MgS (Pm-3n) / r2SCAN+rVV10 / mean electron effective mass 0.37 m_e
Ba<sub>5</sub>TeS<sub>4</sub> (C2/m) / r2SCAN+rVV10 / elastic constant (C11) 66.2 GPa / elastic constant (C12) 34.8 GPa / elastic constant (C13) 25.7 GPa / elastic constant (C22) 74.0 GPa / elastic constant (C23) 19.7 GPa / elastic constant (C33) 79.3 GPa
GaPdAu<sub>2</sub> (P4/mmm) / DFT (r2SCAN) / permittivity at 633 nm (ε1) -4.2 / permittivity at 633 nm (ε2) 20
V<sub>2</sub>Mg<sub>4</sub>O<sub>9</sub> (P-3c1) / DFT (r2SCAN) / strongest Raman line 808 cm-1 / strongest Raman line percent of area 27 / strongest Raman line efficiency 630 ×10⁻⁹ per cm per sr / total Raman efficiency 2400 ×10⁻⁹ per cm per sr / mean electronic permittivity 4.56